Computed values

With SevenNet-l3i5 (machine-learned potential), we obtain for Nb3AlN2 (P63/mmc) a unit cell volume of 158.2 Å³ and a number of atoms in the cell of 12.

Calculations on AgInZrS4 (Imma) with r2SCAN yield a unit cell volume of 636.2 Å³ and a number of atoms in the cell of 28.

With SG4, we obtain for HfTa3Mo4 (P4/mmm) a unit cell volume of 133.3 Å³ and a number of formula units Z of 1.

With PET-MAD-S 1.6 (machine-learned potential), we obtain for rhombohedral AgBC₄PN₃ (No. 160) a unit cell volume (hexagonal axes, 30 atoms) of 607.6 Å³ and a volume per atom of 20.25 Å³.

With PBEsol, we obtain for orthorhombic Sc₃BiSe₂ (No. 71) a unit cell volume (Z = 2) of 262.3 Å³.

With MACE-MPA-0+D3(BJ) (machine-learned potential), we obtain for RhSeSO8 (Cm) (remark: doubtful: it relaxed to a cell whose proportions differ from the given one's by over 8%) a unit cell volume (Z = 2) of 332.5 Å³.

With HSEsol, we obtain for A15 Mo₃Si (No. 223) a unit cell volume of 112.6 Å³ and a number of atoms in the cell of 8.

With r2SCAN, we obtain for Nd6IrO12 (R-3) a unit cell volume (hexagonal axes) of 865.3 Å³, a number of formula units Z of 3 and a volume per atom of 15.18 Å³.

Calculations on tetragonal BaSb₂Te₄ (No. 123) with r2SCAN+rVV10 yield a unit cell volume of 242.1 Å³ and a number of atoms in the cell of 7.

Calculations on tetragonal PbZn₄Se₂Te₃ (No. 119) with PET-OMat-S (machine-learned potential) yield a unit cell volume of 600.7 Å³, a number of formula units Z of 2 and a volume per atom of 30.04 Å³.

Calculations on orthorhombic Zn₅MnPt₆ (No. 71) with HSE12 (remark: not the ground state) yield a unit cell volume of 346.0 Å³ and a number of formula units Z of 2.

With WC, we obtain for Cs2NaInBr6 (Fm-3m) a unit cell volume of 1366 Å³ and a number of atoms in the cell of 40.

With PBEsol, we obtain for trigonal CaMgRh₂Si₂ (No. 164) a unit cell volume of 103.2 Å³ and a number of formula units Z of 1.

With r2SCAN, we obtain for tetragonal InPtAu₆ (No. 139) a unit cell volume (Z = 2) of 281.8 Å³.

With r2SCAN+rVV10, we obtain for tetragonal AgCuZnSiS₄ (No. 82) a unit cell volume of 304.8 Å³ and a number of atoms in the cell of 16.

Calculations on tetragonal TaVN (No. 129) with PBE yield a unit cell volume (6 atoms) of 70.40 Å³.

Calculations on rhombohedral Li₃BO₃ (No. 160) with r2SCAN yield a unit cell volume (hexagonal axes) of 380.5 Å³, a number of atoms in the cell of 42 and a volume per atom of 9.060 Å³.

Calculations on cubic AlGa₃N₄ (No. 215) with PBEsol yield a unit cell volume of 89.10 Å³, a number of formula units Z of 1 and a volume per atom of 11.14 Å³.

Calculations on orthorhombic GeTa₃Te₆ (No. 62) with r2SCAN+rVV10 yield a unit cell volume of 1062 Å³ and a number of formula units Z of 4.

Calculations on tetragonal Pt₂CuAl (No. 123) with PBEsol yield a unit cell volume (4 atoms) of 54.44 Å³ and a volume per atom of 13.61 Å³.

Calculations on gray tin (Sn) with PET-OMAD-S (machine-learned potential) yield a unit cell volume of 278.3 Å³ and a number of atoms in the cell of 8.

Calculations on monoclinic ordered Ba₀.₂₅Sr₀.₇₅C₂ (No. 5) with r2SCAN yield a unit cell volume of 489.7 Å³, a number of atoms in the cell of 24 and a volume per atom of 20.40 Å³.

Calculations on monoclinic RhBiSb (No. 14) with r2SCAN yield a unit cell volume (12 atoms) of 282.4 Å³.

Calculations on orthorhombic Ba₃PdSe₄ (No. 47) with r2SCAN+rVV10 yield a unit cell volume of 252.6 Å³ and a number of formula units Z of 1.

With r2SCAN+SOC, we obtain for orthorhombic Hf₂ZnAl (No. 38) a unit cell volume (8 atoms) of 147.6 Å³.

With PET-OMat-S (machine-learned potential), we obtain for trigonal GeSi₅C₅Sn (No. 156) a unit cell volume (12 atoms) of 153.7 Å³.

With r2SCAN, we obtain for tetragonal Rb₂Ba₄Nb₁₁O₂₂ (No. 139) a unit cell volume of 1094 Å³ and a number of formula units Z of 2.

With PBE+U, we obtain for NaCr11O17 (R3m) a unit cell volume (hexagonal axes, 87 atoms) of 1119 Å³.

With PET-OMat-S (machine-learned potential), we obtain for tetragonal NiPtCu₈ (No. 83) a unit cell volume (10 atoms) of 121.2 Å³.

With r2SCAN+rVV10, we obtain for triclinic C₁₁H₂₁AlO₆ (No. 2) a unit cell volume (Z = 2) of 709.0 Å³.

Calculations on tetragonal Lu₈Si₅C (No. 82) with r2SCAN+D3(BJ) yield a unit cell volume of 581.1 Å³ and a number of atoms in the cell of 28.

With PBEsol, we obtain for tetragonal BaCuSn (No. 129) a unit cell volume (6 atoms) of 165.5 Å³.